Calculated properties

CaZrAs in P4/nmm by DFT (r2SCAN) -> wavelength at the reflectance minimum 550 nm, minimum reflectance of the dip 30 %
rhombohedral Ba3As2O8(0001)/tetragonal Ba2ZrO4(001) stack by r²SCAN+rVV10 -> work of interfacial separation 0.587 J/m², minimum atom–atom distance between film and substrate 2.59 Å, interface dipole Δ -0.315 eV
dugganite-type Pb3Mn3(TeO6)(PO4)2 by r²SCAN+U -> depth of the opposite-spin VBM below the overall VBM 0.21 eV, absolute difference between majority- and minority-spin CBM energies 0.01 eV
Tl3MoF6 in R-3, rhombohedral by r²SCAN+U -> atomic volume 19.2 Å3/atom
bcc Na(110)/M'-GdTaO4(001) stack by r²SCAN+rVV10 -> minimum atom–atom distance between film and substrate 2.24 Å, interface dipole Δ -0.34 eV
Ag2HgSnTe2Se2 in C2, monoclinic by r²SCAN+rVV10 -> density of states at the Fermi level with spin-orbit coupling 0.006 per eV per atom
Cs2SrPu3O12 in R-3m, rhombohedral by DFT (r2SCAN) -> in-plane electron effective mass m*ab 5.5 mₑ
Sr2FeSbO6 in P-1, triclinic by r²SCAN+U -> net magnetization 0.00 μB/atom
La3Pd4Ge2 in C2/m by DFT (r2SCAN) -> theoretical band gap 0.00 eV
MgV4Se8 in F-43m by DFT (r2SCAN) -> bulk modulus K 59 GPa
Ga2GeSe in I-42d, at 2 GPa by hybrid DFT (HSE06) -> min. optical phonon freq. at Γ (imag. as negative) 66.88 cm^-1
β-AlxIn1−xGaO3 (x = 0.5)/β-(AlxGa1−x)2O3 (x = 0.125) interface on a (010) β-Al0.25Ga1.75O3 substrate by a dielectric-dependent hybrid with spin–orbit coupling -> conduction band discontinuity ΔEc (positive if higher in β-Al0.25Ga1.75O3) 0.392 eV, theoretical band gap of β-Al0.5In0.5GaO3 4.69 eV, theoretical band gap of β-Al0.25Ga1.75O3 5.31 eV
a-GeSiS (atomic ratio Ge:Si:S = 22:10:68) by a learned potential -> density 2.132 g/cm^3, atomic number density ρ0 31.632 atoms/nm³, mean coordination number 2.652
Na3BP2 in P2_1/c, monoclinic, S substituting for P (SP), lattice site 4e (0.0, 0.72, 0.36), growth environment where the defect forms most readily by r²SCAN with HSE06 band edges -> defect formation enthalpy with the Fermi energy at midgap 1.67 eV
GaAlN2 in Pna2_1, orthorhombic by r²SCAN+rVV10 -> theoretical smallest direct gap 3.59 eV
pentabismuth heptaoxide nitrate in P2_1/c, monoclinic, O vacancy (VO), at (0.48, 0.74, 0.72) on a 4e lattice site by r²SCAN with HSE06 band edges (remark: further charges may be stable) -> zero-phonon line for hole capture in charge state 0 2.46 eV, lattice reorganization energy λ (h⁺ capture, initial q = 0) 1.19 eV, mean phonon energy Eph for capture of a hole by the 0 charge state 36 meV, classical activation barrier to radiationless hole capture at a centre of charge 0 0.34 eV, PL peak position for radiative hole capture by the 0 charge state 1.27 eV, full width at half maximum of the emission band at 300 K for hole capture at charge 0 0.63 eV
NiPtO3 in R-3, temperature: 300 by r²SCAN+U (remark: without scattering by spins) -> maximum directional κL at 300 K from the r2SCAN+U phonon Boltzmann transport equation 29.94 W/m·K, r2SCAN+U BTE mean phonon thermal conductivity at 300 K neglecting phonon-isotope scattering 26.59 W/m·K, r2SCAN+U phonon thermal conductivity in the a direction at 300 K from Boltzmann transport theory 29.94 W/m·K, κ_lat,b (300 K, BTE, r²SCAN+U) 29.94 W/m·K, phonon thermal conductivity in the c direction at 300 K from the BTE with r2SCAN+U force constants 18.83 W/m·K
Sc2CrMn2Fe in C2/m, monoclinic by vdW-DF-cx (remark: doubtful) -> net magnetization 0.51 μB/atom
bismuth telluride in C2/m, monoclinic by r²SCAN+rVV10 -> net magnetization 0.00 μB/atom
MnSbSe2I in C2/m, monoclinic, at T = 300 K by r²SCAN+rVV10 -> cubic anharmonic force as a percentage of the harmonic force at classical thermal displacements 20, percentage share of four-phonon interactions in the scattering of heat-conducting phonons 10, percent of lattice heat conduction due to interband phonon tunneling 17
In2SiTe in I-42d, tetragonal by r²SCAN+rVV10 -> ΔHf -0.14 eV/atom
BaPdAuIn2 in P4/nmm by DFT (r2SCAN) -> hyperbolic bandwidth 0.00 eV, avg. Im ε_inter for λ from 800 to 2500 nm 41
silver(III) oxide in Fdd2, orthorhombic, under uniaxial strain of +3% in the [001] direction, other dimensions fixed by DFT (PBEsol) -> min. optical phonon freq. at Γ (imag. as negative) 105.2 cm^-1
SrIn3 in P63/mmc, Sr 3d5/2 core level by hybrid DFT (HSE06) -> Fermi-referenced EB 132.16 eV
SrAg2InSn in Imm2, orthorhombic by DFT (r2SCAN) -> ⟨q_Bader⟩(Sr) 1.42 e, ⟨q_Bader⟩(Ag) -0.47 e, ⟨q_Bader⟩(In) 0.06 e, ⟨q_Bader⟩(Sn) -0.55 e
CdGaAlTeS3 in P1, triclinic by hybrid DFT (HSE06) -> theoretical smallest direct gap 3.05 eV, theoretical energy gap including spin-orbit interaction 2.98 eV, theoretical lowest direct bandgap including spin-orbit interaction 2.98 eV
Mn2Pd3Pt2 in C2/m, monoclinic by DFT (r2SCAN) -> mean atoms-in-molecules (AIM) basin volume for Mn 10.4 Å³, mean atoms-in-molecules (AIM) basin volume for Pd 15.7 Å³, mean atoms-in-molecules (AIM) basin volume for Pt 18.2 Å³
Y3CoZn2 in Pnma, orthorhombic by DFT (r2SCAN) -> Y-4d N(EF) per eV per Y atom 0.77, Co-3d N(EF) per eV per Co atom 0.27, Zn-3d N(EF) per eV per Zn atom 0.015
TaW2Ti in C2/m, monoclinic by PBEsol+DMFT -> long-time d-shell moment in the paramagnet (maximum over sites) 0.223 μB, maximum short-time (τ = 0) d-shell moment 1.605 μB, quasiparticle mass renormalisation 1.086
amorphous As46Ge20Se34 by r²SCAN+rVV10 (remark: a learned potential made the glass) -> mean Z*_As 0.23 e, mean Z*_Ge 2.12 e, mean Z*_Se -1.55 e
Pd5Pb in C2/m, monoclinic by hybrid DFT (HSE06) -> atomic volume 16.1 Å3/atom
FrHgF4 in C2/c, monoclinic by DFT (r2SCAN) -> electron mass parallel to the b-axis 3.6 mₑ, me* along c 3.6 mₑ